(1 0 3)-oriented Os₂Al₃ surface (I4/mmm, #139), top layer Al, then Os / DFT (r2SCAN) / outward relaxation of surface Al atoms relative to the slab center -0.03 Å
(01-12)-oriented Ti₅Ga₂C₃ surface (R-3m, #166), top layer Ga, then Ti, Ti, C and TiC / DFT (r2SCAN) / outward relaxation of surface Ga atoms relative to the slab center -0.37 Å
RbNa2NiO2 (I4/mmm), (100) surface, ending in RbNa2NiO2 over RbNa2NiO2 / DFT (r2SCAN) / outward relaxation of surface Na atoms relative to the slab center -0.09 Å / outward relaxation of surface O atoms relative to the slab center -0.06 Å / outward relaxation of surface Rb atoms relative to the slab center 0.22 Å / outward relaxation of surface Ni atoms relative to the slab center -0.01 Å
(0 0 1)-oriented ErCoSi surface (Pnma, #62), top layer Er, then Si / DFT (r2SCAN) / outward relaxation of surface Er atoms relative to the slab center -0.39 Å
Dy2Ni3B6 (Cmmm), (110) surface, ending in 2 B over Dy / DFT (r2SCAN) / outward relaxation of surface B atoms relative to the slab center -0.16 Å
RbYbS2 (R-3m), (10-14) surface, ending in S over RbYb / r²SCAN+rVV10 / outward relaxation of surface S atoms relative to the slab center 0.00 Å
(1 0 3)-oriented Ni₄Ir₃ surface (I4/mmm, #139), top layer Ni, then Ni and Ir / DFT (r2SCAN) / outward relaxation of surface Ni atoms relative to the slab center -0.26 Å
InAlVF6 (P312), (11-20) surface, ending in F over F / r²SCAN+U / outward relaxation of surface F atoms relative to the slab center -0.05 Å
MgCl2·H2O (Pnma), (001) surface, ending in H over O / r²SCAN+rVV10 / outward relaxation of surface H atoms relative to the slab center -0.10 Å
(0001)-oriented Zr₆FeGa₂ surface (P-62m, #189), top layer a half layer of Zr₃Fe, then Zr₃Ga₂ / DFT (r2SCAN) / outward relaxation of surface Zr atoms relative to the slab center -0.22 Å / outward relaxation of surface Fe atoms relative to the slab center -0.10 Å
(1 1 0)-oriented half-Heusler TiCoSb surface, top layer TiCoSb, then TiCoSb / DFT (r2SCAN) / outward relaxation of surface Ti atoms relative to the slab center -0.17 Å / outward relaxation of surface Co atoms relative to the slab center -0.20 Å / outward relaxation of surface Sb atoms relative to the slab center 0.20 Å
(1 1 -1)-oriented clinopyroxene CaZnGe₂O₆ surface, top layer Ge, then O / DFT (r2SCAN) / outward relaxation of surface Ge atoms relative to the slab center -0.92 Å
(0 1 -1)-oriented Gd₃CuO₆ surface (P-1, #2), top layer a half layer of CuO₂, then GdO / DFT (r2SCAN) / outward relaxation of surface Cu atoms relative to the slab center -0.23 Å
(0 1 0)-oriented Ag₂In₂SiS₆ surface (Cc, #9), top layer S (out of SiS₄), then SiS₃ (out of SiS₄) and Ag / DFT (r2SCAN) / outward relaxation of surface S atoms relative to the slab center 0.04 Å
(1 1 0)-oriented rock-salt SnTe surface (Fm-3m, #225), top layer a half layer of SnTe, then SnTe / r²SCAN+rVV10 / outward relaxation of surface Te atoms relative to the slab center -0.02 Å / outward relaxation of surface Sn atoms relative to the slab center -0.27 Å
(1 1 0)-oriented Ba₃Zn₅In₂O₁₁ surface (F-43m, #216), top layer ZnO₂ (out of Zn₃InO₆), then 2 Ba, O, Zn₂InO₄ (out of Zn₃InO₆) and Ba₂Zn₄In₂O₈ / DFT (r2SCAN) / outward relaxation of surface Zn atoms relative to the slab center 0.27 Å / outward relaxation of surface O atoms relative to the slab center 0.08 Å